Calculated properties

compound & symmetry & functional & convex hull distance ΔE_hull [meV/atom] & E_coh [eV/atom] & N(E_F) [per eV per atom] & Sommerfeld constant without mass enhancement [mJ/(mol K²)] & D_calc [g/cm³] & ΔE_f with SOC [eV/atom] \\
\hline
zinc-blende gallium bismuthide (GaBi) & - & r2SCAN+rVV10 & 5 & 2.78 & 0.05 & 0.24 & 7.34 & 0.027 \\
TaGa2 & I41/amd & r2SCAN & 83 & 4.72 & 0.25 & 1.80 & 11.11 & -0.168 \\
Ba8RhPt2Au & No. 10 & r2SCAN & 1 & 3.61 & 0.35 & 9.8 & 5.60 & -0.540 \\
RhPt5B3 & No. 12 & r2SCAN & 67 & 6.07 & 0.23 & 4.86 & 15.59 & -0.211 \\